First-principles data

| Formula | Space group | System | Functional | Sommerfeld coefficient [mJ/(mol K²)] |
|---|---|---|---|---|
| NbSrO3 | I4/mcm, tetragonal | (1 0 0)-oriented surface, 8.5 Å film | PBEsol+DMFT | 10.360 |
| CoRh4 | C2/m, monoclinic | (0 0 1)-oriented surface, 16.8 Å film | PBEsol+DMFT | 37.395 |
| AuTiB | P-3m1, trigonal | - | PBEsol+DMFT | 2.904 |
| Cu2PtCo2 | R-3m, rhombohedral | - | PBEsol+DMFT | 74.65 |
| PdTeI2 | P21/m | +1.5% shear strain between [100] and [010] | PBEsol+DMFT | 0.624 |
| MoTa4 | R-3m, rhombohedral | - | PBEsol+DMFT | 12.145 |
| Ni9ScY2 | R-3m, rhombohedral | - | PBEsol+DMFT | 50.54 |
| Ta3TiC2Pb2 | P3m1, trigonal | - | PBEsol+DMFT | 8.144 |